DFT results

Nb₇Au (P4/mmm, no. 123) / DFT (r2SCAN) / bulk modulus B0 182 GPa